DFT results

According to vdW-DF3-opt2, CdHgSeS in Cc has a unit cell volume of 441.7 Å³ and a number of atoms in the cell of 16.
According to PW91, HfZr2TiO8 in C222 has a volume of the unit cell of 331.1 Å³ and a number of formula units Z of 2.
According to HSE, Li2Ba2SbBi in P-6m2 has a unit-cell volume (Z = 1) of 195.3 Å³.
At the GGA-PBEsol level, β-lutetium orthoborate shows a cell volume (hexagonal axes) of 337.2 Å³ and a number of formula units Z of 6.
According to MACE-MPA-0 (machine-learned potential), gallium(III) phosphate in C222_1 has a unit cell volume of 373.2 Å³, a number of atoms in the cell of 24 and a volume per atom of 15.55 Å³.
According to rev-vdW-DF2, Sn8S7Se in Fmm2 has a volume of the conventional unit cell (64 atoms) of 1571 Å³.
According to r²SCAN, Ca2ScAlSe5 in Cmc2_1 has a conventional cell volume (Z = 4) of 871.2 Å³.
According to r2SCAN+rVV10, Ge2WSe7 in Pc has a unit-cell volume of 1137 Å³ and a number of atoms in the cell of 40.
At the r²SCAN level, CaSnSb2S6 in C2/c shows a volume of the conventional unit cell of 1096 Å³, a number of atoms in the cell of 40 and a volume per atom of 27.39 Å³.
At the r2SCAN+SOC level, La3ZnIn2 in P4/mmm shows a cell volume of 176.7 Å³, a number of formula units Z of 1 and a volume per atom of 29.44 Å³.
At the PET-OMAD-S (machine-learned potential) level, HfSF2 in P4/mmm shows a cell volume (4 atoms) of 81.57 Å³.
According to HSEsol, alpha-germanium(II) telluride in R3m has a unit cell volume (hexagonal axes, 6 atoms) of 159.2 Å³ and a volume per atom of 26.54 Å³.